First-principles data

crystal & space group & system & method & remark & highest zone-center phonon frequency [cm-1] \\
\hline
Na5NpO6 & C2/m & +2.25% biaxial strain in the (100) plane & r²SCAN & without LO-TO splitting & 677 \\
CuCd$_2$AlS$_4$ & I$\bar{4}$ & constrained to the CuHg$_2$AlS$_4$ lattice & PBEsol & without LO-TO splitting & 423 \\
BaZrN$_2$ & R$\bar{3}$m & - & LDA & without LO-TO splitting & 577 \\
ScInAl$_2$N$_4$ & C2/m & - & PBEsol & without LO-TO splitting & 652 \\